Computed values

Ti3CO8 (P1) by HISS => lowest optical phonon at the zone centre (negative if imaginary) 40.16 cm⁻¹
Ba₂SrTeO₆ (R3̄, No. 148), negative charge carriers (e⁻) by r2SCAN + SOC => Seebeck coefficient at 300 K (doping 1e+18 per cm³) -399 μV/K, Seebeck coefficient at 300 K (doping 1e+19 per cm³) -209 μV/K, Seebeck coefficient at 300 K (doping 1e+20 per cm³) -67 μV/K, Seebeck coefficient at 300 K (doping 1e+21 per cm³) -41 μV/K
ScNiAl₃ (P2₁/m, No. 11) by r2SCAN => absorption of a small sphere in water (400 to 700 nm) 14 μm²/μm³, absorption of a small sphere in water (700 to 1350 nm) 5.8 μm²/μm³
melt-quenched amorphous (SiO₂)₀.₇₁(P₂O₅)₀.₁₄₈(Al₂O₃)₀.₁₄₂ by r2SCAN+rVV10 (remark: a learned potential made the glass; this method failed its lab check; its conductivities tend to be low) => Allen-Feldman thermal conductivity at 300 K 0.798 W/(m K), thermal diffusivity at 300 K 0.474 mm²/s
K₂NpPuBr₈ (P1̄, No. 2) by r2SCAN+U => magnetisation 0.22 T
CsNaVSe₃ (Cmcm, No. 63) by r2SCAN+rVV10 => electron effective mass 1.50 electron masses
BaSr4Ni (C2/c) by r2SCAN => log moment slope with log volume -0.76, hydrostatic bulk modulus 12.2 GPa
FePdAl2 (P4/mmm) by PBEsol => formation energy -0.68 eV per atom